Computed values

## Mg2Hg2Se3Te (space group R3m), +2% biaxial strain in the (11-20) plane
MACE-MPA-0 (machine-learned potential) results
lowest q = 0 optical phonon frequency ν_opt (minus sign if imaginary): 21.18 cm⁻¹

## Ba4SeTe3 (space group Pmmm), external pressure of 1.5 GPa
DFT (PBEsol) results
lowest q = 0 optical phonon frequency ν_opt (minus sign if imaginary): 40.46 cm⁻¹
orientationally averaged electronic relative permittivity ε_r,∞: 6.300
orientationally averaged refractive index in the long-wavelength limit: 2.510

## TaVMoRu (space group P4mm)
hybrid DFT (HSE06) results
lowest q = 0 optical phonon frequency ν_opt (minus sign if imaginary): 136.6 cm⁻¹

## Sc2GeTe (space group P63/mmc), +1.2% uniaxial strain along [11-20]
DFT (PBEsol) results
lowest q = 0 optical phonon frequency ν_opt (minus sign if imaginary): 78.54 cm⁻¹

## KH3N3C3O3Cl (space group R3m)
MACE-MPA-0 (machine-learned potential) results
lowest q = 0 optical phonon frequency ν_opt (minus sign if imaginary): 42.06 cm⁻¹

## RbCdAs (space group P4/nmm)
SevenNet-0 (machine-learned potential) results
lowest q = 0 optical phonon frequency ν_opt (minus sign if imaginary): 46.16 cm⁻¹

## BaPBiO6 (space group P312)
hybrid DFT (HSE06) results
lowest q = 0 optical phonon frequency ν_opt (minus sign if imaginary): 91.54 cm⁻¹

## Sc2MnNbO7 (space group Cm)
PET-OMat-S (machine-learned potential) results
lowest q = 0 optical phonon frequency ν_opt (minus sign if imaginary): 81.07 cm⁻¹

## KAlBiH (space group P3m1)
DFT (PBEsol) results
lowest q = 0 optical phonon frequency ν_opt (minus sign if imaginary): 89.16 cm⁻¹

## AlIn3GeO8 (space group Cm)
DFT (PBEsol) results
lowest q = 0 optical phonon frequency ν_opt (minus sign if imaginary): 46.41 cm⁻¹
orientationally averaged electronic relative permittivity ε_r,∞: 4.428
orientationally averaged refractive index in the long-wavelength limit: 2.104

## MgBe2Sb2 (space group P-3m1)
DFT (PBEsol) results
lowest q = 0 optical phonon frequency ν_opt (minus sign if imaginary): 44.43 cm⁻¹

## RaSrSTe (space group R3m), lattice fixed to that of BaSrSTe
DFT (PBEsol) results
lowest q = 0 optical phonon frequency ν_opt (minus sign if imaginary): 74.36 cm⁻¹
orientationally averaged electronic relative permittivity ε_r,∞: 5.871
orientationally averaged refractive index in the long-wavelength limit: 2.423
signed birefringence (n_ε − n_ω): -0.007

## Lu2SiS (space group R-3m)
BEEF-vdW results
lowest q = 0 optical phonon frequency ν_opt (minus sign if imaginary): 87.86 cm⁻¹

## KAlSiO4 (space group I-4)
PET-MAD-S 1.6 (machine-learned potential) results
lowest q = 0 optical phonon frequency ν_opt (minus sign if imaginary): 82.02 cm⁻¹

## D022 TaAl3 (space group I4/mmm), +1% biaxial strain in the (001) plane
EAM (force field) results
lowest q = 0 optical phonon frequency ν_opt (minus sign if imaginary): 116.2 cm⁻¹

## BaMg4GeSi2 (space group P4/mmm)
DFT (PBEsol) results
lowest q = 0 optical phonon frequency ν_opt (minus sign if imaginary): 90.77 cm⁻¹